Computed values

* MoO3 in Pna2_1, No. 33, (110) face, 2 O termination above Mo2O3: r²SCAN specific surface energy 0.3 J m-2
* TaIrAl in I4mm: GGA-PBEsol lowest optical phonon frequency at Γ (imaginary shown as negative) 137.3 cm-1, phonon-induced electrical resistivity parallel to the basal plane at 300 K 33.70 uOhm cm, phonon contribution to the c-axis resistivity at 300 K 22.07 uOhm cm, λep 0.526, electron mean free path at 300 K 4.947 nm
* LiSiS2 in P2/m, No. 10: r²SCAN nearest-neighbour Si–S distance 2.07 Å, nearest-neighbour Li–S distance 2.57 Å
* Sn2Pt3Ni3 in Pmmm, No. 47, 119Sn Mössbauer spectrum: r²SCAN Sn isomer shift relative to CaSnO3 or SnO2 1.37 mm/s, quadrupole splitting ΔEQ of Sn 0.09 mm/s, tin electric field gradient (Vzz) 0.94 ×10²¹ V/m², electric field gradient asymmetry η at the tin nucleus 0.98
* Al2SiTe6 in C2/c, No. 15: r2SCAN+rVV10 formation energy per atom -0.2 eV atom⁻¹
* Sc2GeSb2Te7 in P-3m1, No. 164: HSE calculated energy band gap 0.6 eV
* RhPd2SbTe2 in Pnma, No. 62: r²SCAN formation energy per atom -0.4 eV atom⁻¹
* SrPtAuAl2 in P4/nmm: r²SCAN lightness (L*) 87, a* (CIELAB colour) 0.00, CIELAB yellow-blue coordinate b* 4, C* 4
* melt-quenched amorphous yttrium-oxygen (40 at.% Y and 60 at.% O), Zn(Y), mean across sites: r²SCAN (remark: the same calculation in HSE06 failed its lab check; a learned potential made the glass) acceptor ionization energy (-/0) 0.25 eV
* CuEuSb in P6_3/mmc, No. 194: r²SCAN intraband plasma frequency 1.52 eV, root mean square (RMS) electron velocity on the Fermi surface 2.95 ×10⁵ m/s, ρ0λ product 68.7 ×10⁻¹⁶ Ω m², minimum plasma frequency 0.76 eV, maximum plasma frequency 1.78 eV, resistivity × MFP along the best axis 51.4 ×10⁻¹⁶ Ω m²
* C16H20CuN4O6 in P-1, No. 2: r2SCAN+rVV10 C24 1.3 GPa, C25 -5.4 GPa, C26 5.3 GPa, C34 12.4 GPa, C35 -33.7 GPa, C36 -8.1 GPa
* ScNiAg2F7 in Imm2, No. 44: r2SCAN+U me* along a 0.60 mₑ, electron effective mass along the b axis 0.61 mₑ, electron effective mass along c 0.62 mₑ